{"compound": "monoclinic Zn2Be8PoTe9", "space_group": "Pm", "system": "H_i", "method": "the study of a defect (r2SCAN+rVV10, against HSE06's band edges)", "defect formation energy at mid-gap under the most favorable growth conditions [eV]": 1.28}
{"compound": "Ag12NiIn3", "space_group": "P4/mmm", "method": "MACE-MPA-0 (machine-learned potential)", "volume per atom [Å^3/atom]": 18.3}
{"compound": "tetragonal Li2MgSiTe4", "space_group": "I-4", "method": "PET-OMat-S (machine-learned potential)", "Hill-averaged shear modulus G_H [GPa]": 11.50, "Young's modulus E in the Hill approximation [GPa]": 29.99, "elastic tensor component C11 [GPa]": 35.64, "elastic tensor component C12 [GPa]": 18.59, "elastic tensor component C13 [GPa]": 21.53, "elastic tensor component C33 [GPa]": 35.52}
{"compound": "rhombohedral HoB6O9(OH)3", "space_group": "R3c", "method": "r2SCAN shifted to the HSE06 gap", "ordinary refractive index at 589 nm": 1.59, "index of refraction along c at a wavelength of 589 nm": 1.62}
{"compound": "Hf8MnPd3", "space_group": "P4/mmm", "method": "DFT-r2SCAN", "average Bader volume of Hf [Å^3]": 17.8, "average Bader volume of Mn [Å^3]": 20.2, "average Bader volume of Pd [Å^3]": 22.2}
{"compound": "LaAlTiO5", "space_group": "C2/c", "system": "+3% biaxial strain in the (001) plane, other dimensions held", "method": "DFT-PBEsol", "remark": "doubtful", "hole eff. mass (directional harmonic avg.) [mₑ]": 3.841}
{"compound": "monoclinic Cd4Hg2S3TeSe2", "space_group": "Cm", "system": "-3.6% biaxial strain in the (001) plane", "method": "DFT-PBEsol", "remark": "without LO-TO splitting", "maximum zone-center phonon frequency (no LO-TO splitting) [1/cm]": 300}
{"compound": "orthorhombic SnP4O11", "space_group": "Cmce", "method": "DFT-r2SCAN", "calculated band gap [eV]": 5.03}
{"compound": "amorphous As50Se36Sb14", "method": "r2SCAN+rVV10", "remark": "a learned potential made the glass; this method failed its lab check; its conductivities tend to be low", "κ_AF at 600 K [W m-1 K-1]": 0.147}
{"compound": "trigonal In4Ga2P5As", "space_group": "P3m1", "system": "+1.5% uniaxial strain along [1-100]", "method": "GFN1-xTB (tight binding)", "total energy per atom referenced to zero strain [meV atom⁻¹]": 1.267, "uniaxial tensile stress (negative in compression) [GPa]": 1.103}
{"compound": "zincblende aluminum arsenide", "system": "hole carriers", "method": "HSE06 + spin-orbit coupling", "(PF/τ)_max (300 K) [×10¹⁰ W/(m K² s)]": 9.9, "(PF/τ)_max (600 K) [×10¹⁰ W/(m K² s)]": 37, "(PF/τ)_max (900 K) [×10¹⁰ W/(m K² s)]": 74}
{"compound": "hexagonal Y-Mn-Ga compound Y2MnGa3", "space_group": "P6_3/mmc", "method": "DFT-r2SCAN", "J_s [T]": 0.34, "spin polarization at E_F [%]": 21}
{"compound": "cubic Ba-Al compound BaAl2", "space_group": "Fd-3m", "system": "(111)-oriented surface, terminated by half a layer of Al over Ba", "method": "DFT-r2SCAN", "outward displacement of the outermost Al atoms relative to the slab centre [Å]": -1.12}
{"compound": "orthorhombic YGe (yttrium germanide)", "space_group": "Pnma", "method": "DFT-r2SCAN", "C44 [GPa]": 50.8, "C55 [GPa]": 59.1, "C66 [GPa]": 88.8}
{"compound": "YCuS2", "space_group": "P-421m", "method": "DFT-r2SCAN", "calculated direct band gap [eV]": 1.46}
{"compound": "orthorhombic Y3AgAu2Zn2In", "space_group": "Amm2", "method": "DFT-r2SCAN", "interband ε_2 at 0.5 eV": 32, "interband ε_2 at 0.75 eV": 34, "interband ε_2 at 1 eV": 31, "interband ε_2 at 1.25 eV": 23, "interband ε_2 at 1.5 eV": 27, "interband ε_2 at 2 eV": 20}
{"compound": "monoclinic magnesium sesquicarbide", "space_group": "C2/m", "system": "V_C, site 2a at 0 0 0", "method": "r2SCAN with HSE06 band edges", "remark": "further charges may be stable", "charge-state transition level (2+/1+) referenced to the VBM [eV]": 1.44, "charge-state transition level (2+/1+) under the CBM [eV]": 0.86, "charge-state transition level (1+/0) referenced to the VBM [eV]": 1.55, "donor ionization energy (1+/0) [eV]": 0.75, "acceptor ionization energy (0/1-) [eV]": 1.82, "charge-state transition level (0/1-) under the CBM [eV]": 0.48}
{"compound": "4H-SiC/a-Hf0.5Mg0.5O0.91N0.39 interface", "method": "r2SCAN with hybrid band edges", "remark": "a learned potential made the glass", "valence band discontinuity ΔE_v (positive if higher in the semiconductor) [eV]": 1.153}
{"compound": "monoclinic Mg3SnSTe3", "space_group": "Cm", "method": "WC", "remark": "doubtful: the gap is so narrow that the bands may be inverted", "effective mass of electrons [mₑ]": 0.25}
{"compound": "Hf3Pt12In", "space_group": "P4/mmm", "method": "DFT-r2SCAN", "C11 [GPa]": 336, "C12 [GPa]": 194, "C13 [GPa]": 191, "C33 [GPa]": 330, "C44 [GPa]": 120, "C66 [GPa]": 128}
{"compound": "perovskite CsCaH3", "space_group": "Pm-3m", "method": "r2SCAN + spin-orbit coupling", "r2SCAN+SOC band gap [eV]": 3.60}
{"compound": "CaIn2Ga2", "space_group": "I4/mmm", "method": "DFT-r2SCAN", "interband ε_2 at 0.5 eV": 45, "interband ε_2 at 0.75 eV": 21, "interband ε_2 at 1 eV": 20, "interband ε_2 at 1.25 eV": 27, "interband ε_2 at 1.5 eV": 35, "interband ε_2 at 2 eV": 35}
{"compound": "trigonal CsMo3Br3Cl4", "space_group": "P-31c", "method": "r2SCAN+U+rVV10", "E_hull [meV atom⁻¹]": 269, "mass per unit volume [g/cm^3]": 4.17}
{"compound": "tetragonal Sc-Pt-Ga compound Sc4PtGa3", "space_group": "P4/mmm", "method": "DFT-r2SCAN", "interband ε_2 at 3 eV": 12, "interband ε_2 at 5 eV": 11}